First-principles data

1. largely disordered CrHf/a-Al2O3, with 4.5 interfacial O atoms per nm²: r²SCAN with HSE06 band edges (remark: a learned potential made the glass; doubtful) hole barrier 4.802 eV
2. Ca5AuSn4 intermetallic (space group P4/mmm, no. 123): r2SCAN absorption of a small sphere in water (400 to 700 nm) 29 μm²/μm³, absorption of a small sphere in water (700 to 1350 nm) 3.6 μm²/μm³
3. Ca2Ga2Si (space group C2/m): r2SCAN reflectance (450 nm) 47 %, reflectance (550 nm) 49 %, reflectance (633 nm) 46 %, reflectance (650 nm) 46 %
4. C5H11Cl3GaN (space group P-1, no. 2): r²SCAN+rVV10 energy above hull 58 meV/atom, cohesive energy 4.07 eV/atom, density 1.79 g/cm³